La<sub>6</sub>Pt<sub>2</sub>In in C2/m, #12; DFT (r2SCAN); absorption of a small sphere in water (400 to 700 nm) 19 μm²/μm³; absorption of a small sphere in water (700 to 1350 nm) 4.5 μm²/μm³
Y<sub>3</sub>RhAl<sub>3</sub>Sn<sub>2</sub> in P-62m, #189; DFT (r2SCAN) (remark: metallic, and in good metals electrons carry most of the heat); electronic thermal conductivity by Wiedemann Franz at 300 K 21 W/(m K); bulk over shear modulus 1.41; longitudinal sound speed 5.36 km/s; transverse sound speed 3.23 km/s; mean sound speed 3.58 km/s; Debye temperature 381 K; minimum lattice thermal conductivity 0.84 W/(m K)
SmRh in Pm-3m, neutral Rh vacancy, 32-atom cell; DFT (PBEsol); mean outward shift of the defect site's first shell of neighbours -0.010 Å; largest shift of a host atom 0.035 Å
SrCuO<sub>2</sub>(O<sub>2</sub>) in P-1, #2, (001) face, terminated by O over O and SrO; DFT (r2SCAN); tensile surface stress averaged over directions 0.4 N/m